hafnium tritelluride [#11] was studied in Eliashberg theory (on r²SCAN's linear response, with PBEsol's spin-orbit correction), where its r2SCAN λ⟨ω²⟩ with spin-orbit correction where applied equals 89 meV² and its Allen-Dynes logarithmic average frequency ωln (r2SCAN, any SOC correction included) equals 9.9 meV. Within DFT-r2SCAN, Pd3B [#62] is found to have a r2SCAN λ⟨ω²⟩ with spin-orbit correction where applied of 200 meV² and an ω_log of 17.4 meV.